Calculated properties

With r2SCAN+U, we obtain for the Sr6YFe(BO3)6(11-20) surface in R-3 (top layer SrO, then Sr) an energy of occupied surface states above the valence band maximum of 0.29 eV and an average surface stress (f_xx + f_yy)/2 (positive in tension) of 0.6 N/m.

With r2SCAN+rVV10, we obtain for Ba2YAlS5 in Cmc2_1 a mean Bader basin volume V_Bader of Ba of 25.9 Å3, a mean Bader basin volume V_Bader of Y of 14.5 Å3, a mean Bader basin volume V_Bader of Al of 5.5 Å3 and a mean Bader basin volume V_Bader of S of 32.4 Å3.

Calculations on Ca2ZrSnN4 in R-3m with r2SCAN+rVV10 yield a modulus of rigidity (G) of 120 GPa and an E-modulus of 292 GPa.

With r²SCAN, we obtain for Gd2TiO5 in Pnma a r.m.s. amplitude of vibration of oxygen parallel to the a axis at 298 K of 0.094 Å, a square root of the b-axis mean-square displacement of O at 298 K of 0.081 Å and a root-mean-square displacement of oxygen along the c axis at 298 K of 0.091 Å.

With r²SCAN, we obtain for PtCu2Sn8 in C2/m a width of the hyperbolic region of 0.00 eV and a mean interband ε″ (800–2500 nm) of 63.

Calculations on Rh2FeGa in P4/mmm with r²SCAN yield a net spin moment of 1.12 μB per atom.

With r2SCAN+U+rVV10, we obtain for CsInVBr6 in P312 an energy above the convex hull of 46 meV per atom and a theoretical density of 3.91 g cm⁻³.

With r2SCAN with HSE06 band edges, we obtain for a vacant Ge site in BeGeN2 in Pna2_1 (remark: further charges may be stable) a zero-phonon line energy E_ZPL for capture of a hole by the defect with charge -2 of 2.54 eV, a relaxation energy for hole capture in charge state -2 of 0.46 eV, an average phonon energy ⟨ħω⟩ for hole trapping at a defect of charge -2 of 81 meV, a Huang–Rhys factor (lower bound) for hole capture in the -2 charge state of 5.7, a classical energy barrier for hole capture by multiphonon emission at charge -2 of 2.34 eV and a luminescence peak if a centre of charge -2 captures a hole radiatively of 2.08 eV.

With r2SCAN+rVV10, we obtain for CaIn2Bi in I-4m2 a Fermi-level DOS including spin-orbit effects of 0.40 per eV per atom.

Calculations on SrPd6Ge4 in P-6m2 with r²SCAN yield an E_f of -0.62 eV per atom.

With r²SCAN, we obtain for LuY15O24 in C2 (at 300 K) an ω at 50% κ_ph accumulation (100 nm grains) of 74 cm^-1 and an ω at 90% κ_ph accumulation (100 nm grains) of 183 cm^-1.

With r²SCAN, we obtain for La4RhPd3 in Pmm2 a CIELAB lightness of 76, a CIELAB a* of 0.00, a b* coordinate in CIELAB colour space of 5 and a C* (CIELAB color) of 5.